compound	symmetry	case	functional	r2SCAN+U Boltzmann-transport lattice thermal conductivity κl along the highest-κ direction at room temperature [W/(m·K)]	average κL at room temperature without isotope scattering (r2SCAN+U, phonon BTE) [W/(m·K)]	r2SCAN+U BTE 4ph share of heat-carrying phonon scattering at room temperature [%]	Λ50 (r2SCAN+U phonon BTE, 300 K) [nm]	a-axis lattice thermal conductivity κ_lat at room temperature (r2SCAN+U, phonon BTE) [W/(m·K)]	lattice thermal conductivity along the b axis at room temperature (BTE, r2SCAN+U) [W/(m·K)]
Cu3Co4AuO8	#187	temperature: 300	r2SCAN+U	88.98	74.76	6.4	89.7	88.98	88.98